Calculated properties

Task: estimate the DFT (r2SCAN) result for Ni₁₂Sn₃Te (P4/mmm, tetragonal).
Answer: optical reflectivity R at 450 nm 47 %, optical reflectivity R at 550 nm 60 %, optical reflectivity R at 633 nm 68 % and optical reflectivity R at 650 nm 68 %

Task: estimate the r2SCAN shifted to the HSE06 gap result for SrCaTi2N4 (P4mm).
Answer: calculated excess of the optical onset over the energy gap 0.00 eV, direct optical absorption onset E_onset at 10 μm⁻¹ 3.34 eV, direct contribution to the absorption coefficient at 589 nm 8.5 per μm and theoretical maximum power conversion efficiency of a 0.5 μm thick solar cell from direct absorption 23.9 %

Q: What does r2SCAN+U+rVV10 give for CdMnH₂Cl₈ (C2/m, monoclinic)?
A: The energy above hull (E_hull) is 35 meV atom⁻¹ and the crystal density is 2.88 g/cm³.

Task: estimate the DFT (r2SCAN) result for CoSi₂(110)/Si(110) interface with Al substituted for Si (1.59×10¹⁴ atoms/cm²) (remark: the contact is strongly strained; the reference site may not be converged; an idealized interface; this method failed its lab check).
Answer: E_seg (from bulk Si) -1.24 eV, ΔE_seg (CoSi₂ bulk → interface) -0.32 eV and partitioning energy (bulk CoSi₂ minus bulk Si) -0.91 eV